First-principles data

DFT-PBEsol gives TiPtSi (Pnma, #62) a unit cell volume (Z = 4) of 174.5 Å³ and a volume per atom of 14.54 Å³.
SevenNet-l3i5+D3(BJ) (machine-learned potential) predicts that Cs2LuInI6 (I4/mmm, #139) has a unit cell volume (Z = 2) of 972.9 Å³ and a volume per atom of 48.64 Å³.
DFT-PBE predicts that MnFePdNi (Pmmm) has a unit cell volume of 52.51 Å³, a number of formula units Z of 1 and a volume per atom of 13.13 Å³.
DFT (r2SCAN) predicts that SrRuNi3O8 (R-3m) has a unit cell volume (hexagonal axes, Z = 3) of 511.1 Å³.
DFT-PBEsol predicts that CsCl-type neptunium arsenide has a unit cell volume of 40.69 Å³ and a number of formula units Z of 1.
hybrid DFT (HSE06) gives Al4PAs3 (C2/m, #12) a unit cell volume of 280.7 Å³, a number of formula units Z of 2 and a volume per atom of 17.54 Å³.
DFT (r2SCAN) predicts that A15 Nb3Ga has a unit cell volume (Z = 2) of 137.5 Å³ and a volume per atom of 17.19 Å³.
r2SCAN+rVV10 predicts that RbScBr3 (P63/mmc) has a unit cell volume of 307.9 Å³, a number of formula units Z of 2 and a volume per atom of 30.79 Å³.
DFT (r2SCAN) predicts that ZrNbAu2 (Amm2, #38) has a unit cell volume of 148.4 Å³ and a number of formula units Z of 2.
r2SCAN+rVV10 gives Cd4TeSe3 (Pmm2, #25) a unit cell volume of 238.7 Å³ and a number of formula units Z of 1.
DFT (r2SCAN) predicts that Fe8Ga (I4/mmm) has a unit cell volume of 215.2 Å³, a number of formula units Z of 2 and a volume per atom of 11.95 Å³.
DFT (LDA) predicts that SnMgO2 (P4/nmm, #129) has a unit cell volume (8 atoms) of 113.7 Å³.
DFT (r2SCAN) predicts that Ba8Sr23VO32 (P4/mmm, #123) has a unit cell volume (Z = 1) of 1156 Å³.
DFT (r2SCAN) gives K2Ba4Sn7Sb2O24 (C2/m, #12) a unit cell volume (Z = 2) of 1257 Å³.
DFT (r2SCAN) gives CaIn2SrCl6 (R3, #146) a unit cell volume (hexagonal axes) of 960.0 Å³ and a number of formula units Z of 3.
r2SCAN+rVV10 gives BaSn2P2 (P4_2mc, #105) a unit cell volume (20 atoms) of 594.4 Å³ and a volume per atom of 29.72 Å³.
hybrid DFT (HSE06) predicts that AgNi8CuSn2 (P3m1, #156) has a unit cell volume (12 atoms) of 151.3 Å³.
PET-OMat-S (machine-learned potential) gives SrAl6 (P4/mmm, #123) a unit cell volume (Z = 1) of 154.9 Å³.
DFT-PBEsol predicts that TiVNb16 (C2/m, #12) has a unit cell volume of 618.1 Å³ and a number of atoms in the cell of 36.
DFT (r2SCAN) predicts that Sr2Ca2Al5 (P6_3/mmc, #194) has a unit cell volume (Z = 2) of 490.1 Å³.
DFT-PBEsol predicts that TiGeN2O (Cc) has a unit cell volume of 308.3 Å³, a number of atoms in the cell of 20 and a volume per atom of 15.41 Å³.
SevenNet-0+D3(BJ) (machine-learned potential) predicts that ordered Hf0.75Zr0.25S2 (P-42m, #111) has a unit cell volume of 239.0 Å³, a number of atoms in the cell of 12 and a volume per atom of 19.92 Å³.
r2SCAN+rVV10 predicts that zirconium silicate (I-4m2, #119) has a unit cell volume of 136.2 Å³ and a number of atoms in the cell of 12.
DFT (r2SCAN) gives Sr2Ir2Zn (Immm, #71) a unit cell volume (10 atoms) of 227.7 Å³.